Computed values

NbPt9Zn2 in P4/mmm / r2SCAN meta-GGA / NN Pt–Zn separation 2.71 Å / distance between nearest platinum atoms 2.76 Å / NN Nb–Pt separation 2.77 Å
Sr2GeSi2 in C2/m / r2SCAN meta-GGA / distance between nearest silicon atoms 2.32 Å / NN Ge–Si separation 2.46 Å / NN Sr–Si separation 3.13 Å
Y2Ni2Ge (yttrium nickel germanide) in C2/c, No. 15 / r2SCAN meta-GGA / distance between nearest nickel atoms 2.46 Å / NN Ni–Ge separation 2.50 Å / NN Y–Ni separation 2.85 Å
Ca2ScPt7P3 (calcium scandium platinum phosphide) in I-4m2, No. 119 / r2SCAN meta-GGA / NN Pt–P separation 2.29 Å / distance between nearest platinum atoms 2.83 Å / NN Sc–Pt separation 2.83 Å / NN Ca–P separation 3.02 Å
Pb2WF8 in P-1 / r2SCAN+U+rVV10 / NN W–F separation 1.94 Å / NN Pb–F separation 2.29 Å
amarantite Fe2O(SO4)2·7H2O / r2SCAN+U+rVV10 / NN H–O separation 0.97 Å / NN S–O separation 1.45 Å / NN Fe–O separation 1.89 Å
Sc-Ta-Mn compound Sc3TaMn8 in P1, No. 1 / r2SCAN meta-GGA / distance between nearest manganese atoms 2.50 Å / NN Ta–Mn separation 2.88 Å / NN Sc–Mn separation 2.90 Å
PbCu2F6 (lead copper fluoride) in C2/m, No. 12 / r2SCAN+U / NN Cu–F separation 1.91 Å / NN Pb–F separation 2.45 Å
Ca-Zn compound Ca5Zn6 in Cmmm, No. 65 / r2SCAN meta-GGA / distance between nearest zinc atoms 2.49 Å / NN Ca–Zn separation 3.07 Å
Ag(C2H6N2S)(CN) in P-1 / r2SCAN+rVV10 / NN N–H separation 1.02 Å / NN C–H separation 1.09 Å / NN C–N separation 1.17 Å / NN C–S separation 1.73 Å / NN Ag–C separation 2.11 Å
trinickel boride in Pnma, No. 62 / r2SCAN meta-GGA / NN Ni–B separation 2.01 Å
Y-Co-Ga compound Y2CoGa in P21/m, No. 11 / r2SCAN meta-GGA / NN Co–Ga separation 2.50 Å / NN Y–Co separation 2.81 Å